Simulation summary

Task: estimate the DFT-PBEsol result for HfZrTi2S8 (Pmm2).
Answer: unit cell volume 252.8 Å³ and number of formula units Z 1

Task: estimate the DFT-r2SCAN result for V3FePt12 (P4/mmm).
Answer: unit cell volume (Z = 1) 236.5 Å³ and volume per atom 14.78 Å³

Q: What does PET-OMat-S (machine-learned potential) give for orthorhombic SnInAgZr (Pmmm)?
A: The conventional cell volume is 85.52 Å³ and the number of atoms in the cell is 4.

Q: What does rVV10 give for Ge2C3 (R-3m)?
A: The conventional cell volume (hexagonal axes) is 348.3 Å³, the number of atoms in the cell is 30 and the volume per atom is 11.61 Å³.

Task: estimate the DFT-r2SCAN result for orthorhombic TaGaGd₂O₇ (Imma).
Answer: unit cell volume 542.5 Å³, number of formula units Z 4 and volume per atom 12.33 Å³

Q: What does DFT-PBEsol give for orthorhombic In₃P₂Sb (Imm2)?
A: The conventional cell volume is 338.0 Å³ and the number of formula units Z is 2.

Q: What does DFT-PBEsol give for TiTaCu (P4/nmm)?
A: The volume of the conventional unit cell is 90.85 Å³ and the number of formula units Z is 2.

Q: What does DFT-r2SCAN give for monoclinic NbIBr₃ (C2/m)?
A: The cell volume is 1332 Å³ and the number of formula units Z is 8.

Task: estimate the DFT (LDA) result for orthorhombic ZnCd₃Te₄ (Amm2).
Answer: cell volume 510.6 Å³ and number of formula units Z 2

Q: What does DFT-HSE06 give for tetragonal InTi₃ (P4/mmm)?
A: The volume of the conventional unit cell is 72.17 Å³ and the number of formula units Z is 1.

Task: estimate the DFT-PBEsol result for cubic CuMo₃ (Pm3̄n).
Answer: unit-cell volume (Z = 2) 114.4 Å³

Task: estimate the DFT-HSE06 result for monoclinic Sn₂Si₈GeC (Cm).
Answer: volume of the conventional unit cell 493.2 Å³ and number of formula units Z 2

Task: estimate the DFT-HSE06 result for hexagonal Cu₁₅Ni (P6̄m2).
Answer: unit-cell volume 190.6 Å³ and number of formula units Z 1

Q: What does DFT-r2SCAN give for triclinic TcMo₁₆Zn₆NaO₅₆ (P1)?
A: The cell volume is 1454 Å³ and the number of atoms in the cell is 80.

Task: estimate the SevenNet-l3i5 (machine-learned potential) result for trigonal CoZnRb₂Cl₆ (P3̄m1).
Answer: conventional cell volume (10 atoms) 265.9 Å³

Q: What does PET-OMat-S+D3(BJ) (machine-learned potential) give for trigonal ordered InSe₀.₅S₀.₅ (P3m1)?
A: The unit cell volume is 221.5 Å³ and the number of atoms in the cell is 8.

Task: estimate the r2SCAN+rVV10 result for hexagonal BiPtH (P6̄m2).
Answer: cell volume 46.65 Å³ and number of formula units Z 1

Q: What does MACE-MPA-0 (machine-learned potential) give for cubic Cr₂WV (Fm3̄m)?
A: The conventional cell volume is 212.3 Å³ and the number of formula units Z is 4.

Q: What does r2SCAN+U give for orthorhombic TaFeO₄ (Cmm2)?
A: The unit cell volume (Z = 6) is 401.0 Å³.

Task: estimate the vdW-DF-C09 result for tetragonal AlRu₂Ta (P4/mmm).
Answer: cell volume (4 atoms) 58.20 Å³

Q: What does DFT-PBEsol give for SrO6Br2 (C2/c)?
A: The unit cell volume is 580.0 Å³ and the number of atoms in the cell is 36.

Task: estimate the GFN1-xTB (tight binding) result for rhombohedral ordered GaP₀.₆As₀.₄ (R3m).
Answer: conventional cell volume (hexagonal axes) 691.5 Å³, number of atoms in the cell 30 and volume per atom 23.05 Å³

Task: estimate the PET-MAD-S 1.6 (machine-learned potential) result for CaSF6 (C2/m).
Answer: conventional cell volume (Z = 2) 246.0 Å³

Task: estimate the r2SCAN+rVV10 result for rhombohedral PI₃ (R3).
Answer: cell volume (hexagonal axes, 24 atoms) 949.2 Å³

Task: estimate the r2SCAN+rVV10 result for monoclinic NpNaRbCl₅ (C2/c).
Answer: unit cell volume (32 atoms) 1037 Å³

Q: What does SevenNet-l3i5+D3(BJ) (machine-learned potential) give for SO2 (P21)?
A: The unit cell volume is 104.8 Å³ and the number of atoms in the cell is 6.

Task: estimate the MEAM (force field) result for bcc Fe.
Answer: cell volume V 23.48 Å³, number of atoms in the cell 2 and volume per atom 11.74 Å³

Task: estimate the DFT-PBEsol result for tetragonal LuB₂C₂ (P4/mbm).
Answer: unit-cell volume 94.80 Å³, number of formula units Z 2 and volume per atom 9.480 Å³

Q: What does DFT-r2SCAN give for FeBAs (Cmcm)?
A: The unit-cell volume (12 atoms) is 151.8 Å³ and the volume per atom is 12.65 Å³.

Q: What does DFT-r2SCAN give for orthorhombic Au₆Pt₂Pd₁₉O₃₀ (Cmmm)?
A: The unit cell volume is 1507 Å³ and the number of atoms in the cell is 114.

Q: What does PET-OMAD-S (machine-learned potential) give for MoHfC2 (P-3m1)?
A: The conventional cell volume is 46.05 Å³ and the number of atoms in the cell is 4.

Q: What does MACE-MPA-0 (machine-learned potential) give for rhombohedral AlAgC₂O₆ (R3̄)?
A: The unit cell volume (hexagonal axes, 30 atoms) is 323.1 Å³.